Calculated properties

Within r²SCAN, Al1 Ir6 Ti5 (Immm) is found to have a nearest-neighbour Ir–Al distance of 2.59 Å and a nearest-neighbour Ti–Ir distance of 2.63 Å.
Within r²SCAN, La2 Ni1 Rh1 (Amm2) is found to have a formation energy per atom of -0.53 eV per atom.
Within r²SCAN, Y2Pt3Zn (P63/mmc) is found to have a G of 64.1 GPa, a tensile modulus of 168 GPa, a Poisson ratio (ν) of 0.31, a ρ_calc of 12.5 g/cc, an incompressibility K of 150 GPa and a universal anisotropy factor A_U of 0.82.
Within r²SCAN + SOC, conduction electrons in La2 O4 (C2/m) is found to have a peak relaxation-time-normalized power factor at 300 K of 15 ×10¹⁰ W/(m K² s), a peak relaxation-time-normalized power factor at 600 K of 33 ×10¹⁰ W/(m K² s) and a peak relaxation-time-normalized power factor at 900 K of 42 ×10¹⁰ W/(m K² s).
Within r²SCAN+rVV10 shifted to the HSE06 gap, C13H10Cl5NO (P-1) is found to have a threshold energy for direct absorption of 1 per micrometer of 4.47 eV, a calculated energy difference ΔE (absorption onset minus band gap) of 0.16 eV, a threshold energy for direct absorption of 10 per micrometer of 4.62 eV, an absorption coefficient at 589 nm from direct transitions of 0.00 per μm and a maximum theoretical PV efficiency for a 0.5-micrometer-thick absorber (direct absorption only) of 0.0 %.
Within r²SCAN, La1 Sn2 Zn2 (I4/mmm) is found to have a ρ_calc of 7.05 g/cc.
Within r²SCAN, C12H24CaCl2N6O7 (C2) (remark: signs depend on the cell's orientation) is found to have a nonlinear optical coefficient d22 of 0.59 pm/V, a nonlinear optical coefficient d16 of -0.44 pm/V, a nonlinear optical coefficient d14 of 0.06 pm/V and a nonlinear optical coefficient d23 of 0.00 pm/V.
Within r²SCAN, RhPt2Ge4 (C2/m) is found to have a mean Bader effective charge Q_B of Rh of -0.47 e, a mean Bader effective charge Q_B of Pt of -0.77 e and a mean Bader effective charge Q_B of Ge of 0.50 e.
a-(Al2O3)0.473(TiO2)0.45(La2O3)0.078 was studied in r²SCAN+rVV10 (remark: a learned potential made the glass), where its constant-volume specific heat (harmonic approximation, 100 K) equals 0.209 kJ/(kg K), its constant-volume specific heat (harmonic approximation, 150 K) equals 0.350 kJ/(kg K), its constant-volume specific heat (harmonic approximation, 200 K) equals 0.471 kJ/(kg K), its constant-volume specific heat (harmonic approximation, 250 K) equals 0.567 kJ/(kg K), its constant-volume specific heat (harmonic approximation, 300 K) equals 0.641 kJ/(kg K) and its constant-volume specific heat (harmonic approximation, 400 K) equals 0.740 kJ/(kg K).
Within r²SCAN, Au1 La1 O1 S1 (Cmme) is found to have an electron effective mass along the a axis of 0.50 m_e, an electron effective mass along [010] of 1.2 m_e and an electron effective mass m_e* along the c direction of 2.0 m_e.
Within r²SCAN+rVV10 with HSE06 band edges, the Se(10-10)/tetragonal BaTiO3(110) interface is found to have a valence band lineup (Se measured from BaTiO3) of 1.48 eV and a conduction band lineup (Se measured from BaTiO3) of -0.23 eV.
Al3 Cu1 Ti2 (P63/mmc) was studied in r²SCAN, where its lattice parameter a equals 5.154 Å and its c-axis lattice parameter equals 7.874 Å.
Within r²SCAN + SOC, holes in Cs2SrV4O12 (P4/mmm) is found to have a peak relaxation-time-normalized power factor at 300 K of 6.9 ×10¹⁰ W/(m K² s), a peak relaxation-time-normalized power factor at 600 K of 15 ×10¹⁰ W/(m K² s) and a peak relaxation-time-normalized power factor at 900 K of 23 ×10¹⁰ W/(m K² s).
Electrons in NaC3H2O3N3·H2O (P-1) was studied in HSE06 + SOC (remark: The electrons are so heavy that they may hop rather than move in bands, which the calculation assumes), where its Seebeck coefficient at 600 K and a carrier concentration of 1e+18 cm⁻³ equals -735 μV K⁻¹, its Seebeck coefficient at 600 K and a carrier concentration of 1e+19 cm⁻³ equals -537 μV K⁻¹, its Seebeck coefficient at 600 K and a carrier concentration of 1e+20 cm⁻³ equals -338 μV K⁻¹ and its Seebeck coefficient at 600 K and a carrier concentration of 1e+21 cm⁻³ equals -139 μV K⁻¹.
KTl2Co2F7 (C2) was studied in r²SCAN+U, where its average cobalt spin moment with its induced spin polarisation included equals 3 Bohr magnetons.
C7H7IO2 (P21) was studied in r²SCAN + SOC, where its spin splitting of the valence band equals 74 meV and its conduction band spin-splitting energy equals 8 meV.
The Sr 3d5/2 core level of Ni2 S4 Sr1 (P21/m) was studied in HSE, where its E_B referred to the valence-band maximum (VBM) equals 131.61 eV.
Within r²SCAN, Na5 S6 Ti2 (C2/c) is found to have a net magnetization of 0.08 μ_B/atom.
Within r²SCAN, Ga1 N1 Zr2 (R3m) (remark: metallic, and in good metals electrons carry most of the heat) is found to have an electronic contribution to the thermal conductivity at 300 K (Wiedemann–Franz law) of 22 W m⁻¹ K⁻¹, a bulk-to-shear modulus ratio of 1.57, a v_l of 6.41 km s⁻¹, a v_t of 3.76 km s⁻¹, an average sound velocity of 4.17 km s⁻¹, a θ_D of 491 K and a κ_L,min of 1.2 W m⁻¹ K⁻¹.
Within r²SCAN, Ca1 Ir1 P1 (I41md) is found to have a reflectivity at 450 nm of 49 %, a reflectivity at 550 nm of 45 %, a reflectivity at 633 nm of 50 % and a reflectivity at 650 nm of 51 %.
Within HSE, a Be1 Mg1 S2(102) slab (I-42d) (S-terminated, with Mg2Be2S2 beneath, from the bulk band edges) is found to have a surface ionization potential (IP) of 7.04 eV.
Within r²SCAN, the point defect F_O in O2 Pd1 Rb2 (Immm) (on 1 of 14 sublattice sites) is found to have a calculated widest gap in the density of states around E_F of 1.017 eV and a calculated electronic gap between occupied and empty levels of 1.017 eV.
The point defect Mg_Sc in C3 Sc4 (I-43d) (optimal growth conditions for forming the defect) was studied in r²SCAN with HSE06 band edges, where its formation energy for E_F in the middle of the band gap equals 0.52 eV.
The point defect Pb_Tl in Li3 S4 Ti1 Tl1 (P-43m) (optimal growth conditions for forming the defect) was studied in r²SCAN+rVV10 with HSE06 band edges (remark: further charges may be stable), where its formation energy for E_F in the middle of the band gap equals 0.39 eV.
Within HSE, C3H6N7NaO2 (C2/c) is found to have a calculated smallest valence-to-conduction band separation at the same k-point of 5.52 eV and a calculated E_g^SOC of 5.52 eV.
Within r²SCAN + SOC, Sc2Te3 (R-3) (remark: The undoped crystal's own electrons and holes change the coefficient by 10 μV/K or more up to 10¹⁸ per cm³ at 300 K, up to 10¹⁹ at 600 K and up to 10²⁰ at 900 K, and the second set's often at heavier doping and lower temperature too. Those values hang on the gap, and on giving electrons and holes the same relaxation time. r2SCAN usually makes a gap too narrow. HSE06 gives these bands a gap of 0.56 eV) is found to have a S_a (undoped, 300 K) of 153 μV K⁻¹, a S_a (undoped, 600 K) of 91 μV K⁻¹, a S_a (undoped, 900 K) of 82 μV K⁻¹, a Seebeck coefficient S_c of the undoped material at 300 K of 336 μV K⁻¹, a Seebeck coefficient S_c of the undoped material at 600 K of 205 μV K⁻¹ and a Seebeck coefficient S_c of the undoped material at 900 K of 156 μV K⁻¹.
Within r²SCAN + SOC, conduction electrons in As7 Bi1 Ga8 (F-43m) (remark: The undoped crystal's own electrons and holes change the coefficient by 10 μV/K or more up to 10¹⁸ per cm³ at 300 K, up to 10¹⁸ at 600 K and up to 10¹⁹ at 900 K, and the second set's often at heavier doping and lower temperature too. Those values hang on the gap, and on giving electrons and holes the same relaxation time. r2SCAN can close a real gap) is found to have a peak relaxation-time-normalized power factor at 300 K of 0.61 ×10¹⁰ W/(m K² s), a peak relaxation-time-normalized power factor at 600 K of 5.2 ×10¹⁰ W/(m K² s) and a peak relaxation-time-normalized power factor at 900 K of 19 ×10¹⁰ W/(m K² s).
Ga2 Ge1 N4 Zn1 (I-42m) (at 600 kelvin) was studied in r²SCAN, where its 50% thermal conductivity accumulation frequency equals 92 cm-1 and its 90% thermal conductivity accumulation frequency equals 212 cm-1.
Cl6 Cu1 Mg2 (C2/m) was studied in r²SCAN+rVV10, where its cell volume per atom equals 21.5 Å³/atom.
Within r²SCAN, Ru1 Sn2 Y3 (Pnma) is found to have a product of resistivity and electron mean free path along the least favourable axis of 82.7 ×10⁻¹⁶ Ω m².
Within r²SCAN+rVV10 with HSE06 band edges, the point defect N_O in vanadium pentoxide (Pnma) (4c site (0.07, 0.25, 0.54), in equilibrium with the host's decomposition products) (remark: further charges may be stable) is found to have a defect formation energy ΔH_D,q (q = +3, E_F = E_V) of -1.72 eV, a defect formation energy ΔH_D,q (q = +2, E_F = E_V) of -0.02 eV, a defect formation energy ΔH_D,q (q = +1, E_F = E_V) of 2.12 eV, a defect formation energy ΔH_D,q (q = 0, E_F = E_V) of 4.81 eV and a defect formation energy ΔH_D,q (q = -1, E_F = E_V) of 6.96 eV.
Within r²SCAN, Na1 O6 P2 Tl1 (C2/c) is found to have an O 2p electron count per atom (filled states) of 5.0 and a VBM-referenced center of mass of the occupied O 2p partial DOS of -3.40 eV.